Calculated properties

We ran DFT (r2SCAN) on Fe2RhSi [F-43m] and found that its unit-cell volume (Z = 4) is 192.0 Å³.
When YAB (YAl3(BO3)4) [R32] is calculated with revPBE, the unit-cell volume (hexagonal axes) is 565.2 Å³ and the number of formula units Z is 3.
We ran DFT (r2SCAN) on monoclinic Co6B [P2/c] and found that its unit-cell volume (Z = 10) is 694.4 Å³ and its volume per atom is 9.920 Å³.
We ran PET-OMat-S+D3(BJ) (machine-learned potential) on orthorhombic Zn2CdO3 [Cmc21] and found that its unit-cell volume (Z = 4) is 322.9 Å³ and its volume per atom is 13.46 Å³.
We ran DFT (LDA) on tetragonal Y2IrSi2 [P4/mbm] and found that its unit-cell volume (Z = 2) is 181.0 Å³ and its volume per atom is 18.10 Å³.
We ran hybrid DFT (HSE06) on cubic Ba2P [Fm-3m] and found that its unit-cell volume is 449.3 Å³ and its number of formula units Z is 4.
We ran DFT (r2SCAN) on SrHfSb2 [R-3m] and found that its unit-cell volume (hexagonal axes) is 360.9 Å³ and its number of formula units Z is 3.
We ran r2SCAN+rVV10 on orthorhombic KLiF2 [Cmce] and found that its unit-cell volume (32 atoms) is 448.3 Å³.